Calculated properties

Formula	Space group	Method	Vibrational entropy (50 K) [J/(mol K)]	Vibrational entropy (100 K) [J/(mol K)]	Vibrational entropy (200 K) [J/(mol K)]	Vibrational entropy (298 K) [J/(mol K)]	Vibrational entropy (600 K) [J/(mol K)]	Vibrational entropy (1000 K) [J/(mol K)]	experimental value
Sr2GeAsN	P21/m	r2SCAN meta-GGA	21.5	63.5	128.0	171.5	254.5	317.0	-
SrGe(PO4)2	C2/c	r2SCAN meta-GGA	12	46	121	190	349	487	-
tetragonal MgInCrO4	P4122	r2SCAN+U	4.9	21.7	69.3	114.8	217.7	302.4	-
szmikite (MnSO4·H2O)	-	r2SCAN+U	13.5	42.3	98.1	144.0	252.0	346.5	standard entropy 156 J/(mol K) for MnSO4(H2O)1 (monoclinic, 298 K)
monoclinic PtSnS4	P2/m	r2SCAN+rVV10	14.4	44.4	108.6	159.0	256.8	331.8	-
tetragonal LaMn2Ge2	I4/mmm	r2SCAN meta-GGA	17.0	59.0	128.0	174.0	258.5	322.0	-
NiFe2(PO4)2	P21/c	r2SCAN+U	10	48	136	214	393	545	-
tetragonal Cu2MgSnSe4	P-42m	r2SCAN meta-GGA	45.6	117.6	228.0	301.6	436.8	538.4	-
tetragonal RbMoO(PO4)Cl	P4/nmm	r2SCAN+U	27.9	75.6	155.7	216.0	343.8	450.9	-
hexagonal Sm3MnGaS7	P63	r2SCAN meta-GGA	40	122	271	376	576	727	-
monoclinic EuAl2Cl8	P2/c	r2SCAN+rVV10	60	153	289	383	564	702	-
Li4Ga3Si3O12Cl sodalite	-	r2SCAN meta-GGA	23	90	244	382	702	973	-
orthorhombic ScSe3	Cmcm	r2SCAN+rVV10	14.0	49.6	106.0	143.2	211.2	261.6	-
tetragonal KCdAs	P4/nmm	r2SCAN+rVV10	18.9	52.2	97.8	126.6	178.2	216.0	-
orthorhombic AuGeS	Pmn21	r2SCAN meta-GGA	15.6	41.4	81.9	109.5	160.2	198.0	-
orthorhombic CuGaTeS	I212121	r2SCAN meta-GGA	19.2	52.4	105.6	142.0	209.2	259.6	-
rhombohedral Ba3YInS6	R-3c	r2SCAN+rVV10	45	136	284	384	570	708	-
triclinic Y3AuS6	P-1	r2SCAN meta-GGA	33	100	221	309	475	601	-
orthorhombic BaMgZnS3	Cmcm	r2SCAN meta-GGA	21.0	64.8	140.4	193.8	294.0	369.6	-
rhombohedral Nb6Zn7	R-3m	r2SCAN meta-GGA	23	116	287	406	624	788	-
monoclinic In3AsP2	Cc	r2SCAN+rVV10	30.0	76.2	150.6	203.4	303.0	378.6	-
cubic Ba2YVO6	Fm-3m	r2SCAN meta-GGA	21	73	171	248	404	528	-
orthorhombic ZrGeTe4	Cmc21	r2SCAN+rVV10	39.6	102.6	190.8	247.8	350.4	426.0	-
tetragonal ThOS	P4/nmm	r2SCAN meta-GGA	6.6	23.1	54.9	79.5	127.8	165.3	standard entropy 76.34 J/(mol K) (PbFCl type, 298.15 K, integrated measured heat capacity)
BaPdMoO6	P312	r2SCAN meta-GGA	22.5	61.2	134.1	196.2	331.2	440.1	-
LaAsO3	P21/c	r2SCAN meta-GGA	9.5	33.5	80.5	117.0	194.0	255.0	-
trigonal Ba2SrSb2	P-3m1	r2SCAN+rVV10	53.5	120.0	200.5	249.0	335.5	399.0	-
orthorhombic NdP3O9	C2221	r2SCAN meta-GGA	21	64	148	221	390	538	-
rhombohedral ZnTi(SO4)3	R3c	r2SCAN meta-GGA	26	85	201	298	520	714	-
monoclinic ZnPdScO4	C2/c	r2SCAN meta-GGA	7.0	30.1	84.7	134.4	240.8	326.2	-
tetragonal Ba5Bi3F	I4/mcm	r2SCAN+rVV10	114.3	234.0	377.1	464.4	620.1	734.4	-
cubic V3Co20B6	Fm-3m	r2SCAN meta-GGA	20	133	409	632	1090	1450	-